Formula  Symmetry  Functional  Result
NbMoCo4  F-43m  GGA-PBEsol  cell volume (24 atoms) 285.0 Å³
KAuI3  C2/m  GGA-PBE  cell volume 856.8 Å³; number of formula units Z 4